DFT results

Al1 Nb6 Pb1 (P4/nmm, tetragonal); DFT-r2SCAN; unit cell volume: 310.9 Å³; number of atoms in the cell: 16; volume per atom: 19.43 Å³
Hg1 K2 Se4 Si1 (I-42m, tetragonal); PET-MAD-S 1.6 (machine-learned potential); unit cell volume (16 atoms): 440.7 Å³
ordered PbSi0.5Ge1.5 (P3m1, trigonal); PET-OMat-S (machine-learned potential); unit cell volume: 176.5 Å³; number of atoms in the cell: 6
Ga2 N6 Sc1 Y3 (C2/m, monoclinic); DFT-PBEsol; unit cell volume: 292.8 Å³; number of atoms in the cell: 24
Ge2 Pd1 Rh1 Sr1 (P4/nmm, tetragonal); DFT-r2SCAN; unit cell volume: 192.3 Å³; number of atoms in the cell: 10
Ca1 Ga6 Pd1 (P4/mmm, tetragonal); MACE-MPA-0 (machine-learned potential); unit cell volume (Z = 1): 157.7 Å³; volume per atom: 19.71 Å³
Ru2 Si1 W1 (P4/mmm, tetragonal); MACE-MPA-0 (machine-learned potential); unit cell volume: 54.71 Å³; number of atoms in the cell: 4
Bi1 Sb3 Se3 Te3 (Cm, monoclinic); r2SCAN+D3(BJ); unit cell volume: 608.0 Å³; number of atoms in the cell: 20; volume per atom: 30.40 Å³
Ga2 Mg1 Se4 (P-42m, tetragonal); DFT-PBEsol; unit cell volume (7 atoms): 173.9 Å³
PrInO3 perovskite; DFT-r2SCAN; unit cell volume (20 atoms): 277.6 Å³
Ba2 H1 N2 (C2/c, monoclinic); DFT-HSE06; unit cell volume: 416.1 Å³; number of atoms in the cell: 20
Mo1 Nb1 Si2 V1 (Cmmm, orthorhombic); DFT-r2SCAN; unit cell volume (20 atoms): 288.5 Å³; volume per atom: 14.42 Å³
Mg2 Sr1 Zn2 (I4/mmm, tetragonal); MS-B86bl; unit cell volume: 247.3 Å³; number of atoms in the cell: 10
Hf5NbC6 (C2/m); PET-OMAD-S (machine-learned potential); unit cell volume: 287.9 Å³; number of formula units Z: 2
Nb3Au2 (I4/mmm); r2SCAN+D3(BJ); unit cell volume (10 atoms): 174.0 Å³
Rb2O3(ClO4) (Amm2); DFT-HSE06; unit cell volume: 376.0 Å³; number of formula units Z: 2
InSnO3 (P-31m); DFT-HSE06; unit cell volume (10 atoms): 171.0 Å³; volume per atom: 17.10 Å³
RbCd4P2As (R-3m); DFT-PBEsol; unit cell volume (hexagonal axes): 604.2 Å³; number of formula units Z: 3
Ca1 O1; MACE-MPA-0+D3(BJ) (machine-learned potential); unit cell volume (8 atoms): 109.6 Å³
Al1 B1 Ba1 F2 O3 (P-62c, hexagonal); DFT-r2SCAN; unit cell volume: 193.4 Å³; number of atoms in the cell: 16
Ga1 La1 O3 (I4/mcm, tetragonal); MACE-MPA-0 (machine-learned potential); unit cell volume (Z = 4): 241.7 Å³
Ag4 Bi3 In1 S8 (R-3m, rhombohedral); DFT-r2SCAN; unit cell volume (hexagonal axes): 1041 Å³; number of atoms in the cell: 48; volume per atom: 21.68 Å³
Ge1 Si3 (P-6m2, hexagonal); PET-MAD-S 1.6 (machine-learned potential); unit cell volume: 166.2 Å³; number of formula units Z: 2
Hf2 La1 O14 Y3 Zr2 (C2/m, monoclinic); SevenNet-0 (machine-learned potential); unit cell volume: 602.0 Å³; number of formula units Z: 2